Calculated properties

Compound; Space group; Functional; Result
BeHg4S5; P3m1; PET-OMAD-S (machine-learned potential); "elastic stiffness coefficient c44 16.21 GPa; Poisson's ratio ν_H in the Hill approximation 0.390; v_L (polycrystal) 3.362 km/s; shear sound speed (polycrystalline) 1.430 km/s; Debye temperature derived from elastic moduli 169.3 K"
ordered Cs₀.₅Rb₀.₅BrCl₂; R-3m; PET-MAD-S 1.6 (machine-learned potential); "elastic stiffness coefficient c44 5.06 GPa; Poisson's ratio ν_H in the Hill approximation 0.280; v_L (polycrystal) 2.495 km/s; shear sound speed (polycrystalline) 1.379 km/s; Debye temperature derived from elastic moduli 143.6 K"
Pt₂RhZn₃Zr₃; P-62m; PET-OMAD-S (machine-learned potential); "elastic stiffness coefficient c44 77.89 GPa; Poisson's ratio ν_H in the Hill approximation 0.331; v_L (polycrystal) 4.612 km/s; shear sound speed (polycrystalline) 2.318 km/s; Debye temperature derived from elastic moduli 303.0 K"
AsBa₄O₆; R-3c; hybrid DFT (HSE06); "elastic stiffness coefficient c44 22.11 GPa; Poisson's ratio ν_H in the Hill approximation 0.272; v_L (polycrystal) 4.162 km/s; shear sound speed (polycrystalline) 2.329 km/s; Debye temperature derived from elastic moduli 295.8 K"
RhSn₂; Fm-3m; DFT (r2SCAN); "elastic stiffness coefficient c44 32.16 GPa; Poisson's ratio ν_H in the Hill approximation 0.365; v_L (polycrystal) 4.248 km/s; shear sound speed (polycrystalline) 1.961 km/s; Debye temperature derived from elastic moduli 237.1 K"
AgCuIn₂Te₄; I-42m; N12; "elastic stiffness coefficient c44 24.13 GPa; Poisson's ratio ν_H in the Hill approximation 0.321; v_L (polycrystal) 3.330 km/s; shear sound speed (polycrystalline) 1.710 km/s; Debye temperature derived from elastic moduli 180.3 K"
Hf2CrMn3; R-3m; MACE-MPA-0 (machine-learned potential); "elastic stiffness coefficient c44 47.99 GPa; Poisson's ratio ν_H in the Hill approximation 0.357; v_L (polycrystal) 4.881 km/s; shear sound speed (polycrystalline) 2.305 km/s; Debye temperature derived from elastic moduli 316.1 K"
Cd₄HfIr₅; P4/mmm; PET-OMat-S (machine-learned potential); "elastic stiffness coefficient c44 92.75 GPa; Poisson's ratio ν_H in the Hill approximation 0.376"
CN₂Zn; R-3m; PET-MAD-S 1.6 (machine-learned potential); "elastic stiffness coefficient c44 15.20 GPa; Poisson's ratio ν_H in the Hill approximation 0.367"
SZr₃; P6₃22; DFT (r2SCAN); "elastic stiffness coefficient c44 44.51 GPa; Poisson's ratio ν_H in the Hill approximation 0.346; v_L (polycrystal) 5.392 km/s; shear sound speed (polycrystalline) 2.614 km/s; Debye temperature derived from elastic moduli 313.1 K"
CsScSe₂; R3m; PET-OMat-S (machine-learned potential); "elastic stiffness coefficient c44 19.25 GPa; Poisson's ratio ν_H in the Hill approximation 0.261; v_L (polycrystal) 3.746 km/s; shear sound speed (polycrystalline) 2.130 km/s; Debye temperature derived from elastic moduli 227.3 K"
Cd2Zn3STe4; R3m; PET-MAD-S 1.6 (machine-learned potential); "elastic stiffness coefficient c44 16.48 GPa; Poisson's ratio ν_H in the Hill approximation 0.319; v_L (polycrystal) 3.571 km/s; shear sound speed (polycrystalline) 1.841 km/s; Debye temperature derived from elastic moduli 199.4 K"
MgHfPt2Sb2; I-42d; PET-OMAD-S (machine-learned potential); "elastic stiffness coefficient c44 53.97 GPa; Poisson's ratio ν_H in the Hill approximation 0.318; v_L (polycrystal) 3.889 km/s; shear sound speed (polycrystalline) 2.009 km/s; Debye temperature derived from elastic moduli 242.8 K"
NaLiSe; P4/nmm; PET-OMat-S+D3(BJ) (machine-learned potential); "elastic stiffness coefficient c44 22.44 GPa; Poisson's ratio ν_H in the Hill approximation 0.214; v_L (polycrystal) 4.568 km/s; shear sound speed (polycrystalline) 2.755 km/s; Debye temperature derived from elastic moduli 340.5 K"
AsO₆SbSr; P312; PET-OMAD-S+D3(BJ) (machine-learned potential); "elastic stiffness coefficient c44 42.26 GPa; Poisson's ratio ν_H in the Hill approximation 0.299; v_L (polycrystal) 5.744 km/s; shear sound speed (polycrystalline) 3.073 km/s; Debye temperature derived from elastic moduli 430.9 K"
BiKSn; P6₃mc; PET-MAD-S 1.6 (machine-learned potential); "elastic stiffness coefficient c44 13.83 GPa; Poisson's ratio ν_H in the Hill approximation 0.235; v_L (polycrystal) 2.641 km/s; shear sound speed (polycrystalline) 1.554 km/s; Debye temperature derived from elastic moduli 151.9 K"